DFT results

| Compound | Symmetry | Method | Result |
|---|---|---|---|
| Ba3MgNp2O9 | #164 | r²SCAN | sizes of spin moments (with spin-orbit coupling, Np) 1.62 μB |
| Ni6SiO8 | #225 | r2SCAN+U | volume 9.5 Å³/atom |
| Ir2OsO6 | P42/mnm | PBEsol | shear modulus 108 GPa; Young's modulus 288 GPa |
| Sc3Ta2WC6 | #12 | r²SCAN | states at the Fermi level 0.19 per eV per atom |